Computed values

Compound	Symmetry	System	Functional	Result
Sc6In2CO	Fm-3m	-	r²SCAN	lightness (L*) 75; color coordinate a* 0.00; b* (CIELAB color) -3; C* value in CIELAB color space 3
mullite-type Al$_4$Bi$_2$O$_9$	-	temperature: 300	r²SCAN	phonon thermal conductivity along the c axis at 300 K from r2SCAN Boltzmann transport calculations 10.07 W/mK